Computed values

MoWO6 (Pnma, No. 62) by r²SCAN+U => unit cell volume 451.8 Å³, number of atoms in the cell 32
PbSiPAs (R3m) by PBE+D3(BJ) => unit cell volume (hexagonal axes, 12 atoms) 327.2 Å³
InAl2GaBAs5 (Cm) by GGA-PBEsol => conventional cell volume 432.0 Å³, number of formula units Z 2, volume per atom 21.60 Å³
RhCrZr2 (Cmmm, No. 65) by r²SCAN => volume of the unit cell (Z = 4) 281.1 Å³
Ga2In4PtLa (P4/mmm, No. 123) by r²SCAN => unit cell volume 183.0 Å³, number of atoms in the cell 8
InGa4N5 (R3m) by PET-OMat-S (machine-learned potential) => unit cell volume (hexagonal axes, 30 atoms) 377.8 Å³
tetragonal LaOCl (P4/nmm, No. 129) by GGA-PBE => cell volume V (Z = 2) 119.5 Å³
InAgLa4 (P4/mmm, No. 123) by r²SCAN => volume of the unit cell 196.6 Å³, number of formula units Z 1
C15 Cr2Zr (Fd-3m, No. 227) by DFT-LDA => conventional cell volume 338.9 Å³, number of atoms in the cell 24, volume per atom 14.12 Å³
Nb2TaTiN4 (P4/mmm, No. 123) by SevenNet-0 (machine-learned potential) (remark: doubtful: it relaxed to a cell whose proportions differ from the given one's by over 8%) => unit cell volume 88.23 Å³, number of formula units Z 1
α-MnS (Fm-3m) by r²SCAN+rVV10 => volume of the conventional unit cell (8 atoms) 136.3 Å³
HgZn3S4 (Amm2, No. 38) by r²SCAN => volume of the unit cell 354.3 Å³, number of atoms in the cell 16
B2 FeTi by WC => unit-cell volume 24.94 Å³, number of formula units Z 1
HgAg2GeSe4 (I-4, No. 82) by r²SCAN+rVV10 => unit cell volume 418.6 Å³, number of atoms in the cell 16
HfSiO4 (I-4m2, No. 119) by rMS-RPBEl => unit cell volume (Z = 2) 278.9 Å³, volume per atom 23.24 Å³
LaSi3 (Cmcm, No. 63) by r²SCAN => cell volume V 343.8 Å³, number of atoms in the cell 16
VNbTi2O8 (Imm2, No. 44) by r²SCAN => volume of the conventional unit cell (24 atoms) 257.9 Å³, volume per atom 10.75 Å³
WMnCuO6 (P42nm, No. 102) by r²SCAN+U => unit cell volume (Z = 2) 185.8 Å³, volume per atom 10.32 Å³
Ru2Mg (Fd-3m, No. 227) by MACE-MPA-0 (machine-learned potential) => cell volume V (Z = 8) 385.1 Å³
Ga5ZnRh6 (Cmmm, No. 65) by r²SCAN => volume of the unit cell (Z = 2) 322.6 Å³
Sc3AlO (Pm-3m) by r²SCAN => cell volume 83.50 Å³, number of atoms in the cell 5
Sc6SiTe5 (C2/m, No. 12) by r²SCAN => volume of the unit cell 598.7 Å³, number of formula units Z 2, volume per atom 24.95 Å³
CrPuO3 (Pnma) by r²SCAN+U => unit-cell volume 229.2 Å³, number of atoms in the cell 20
WAlLuO6 (P312, No. 149) by r²SCAN => cell volume 102.7 Å³, number of atoms in the cell 9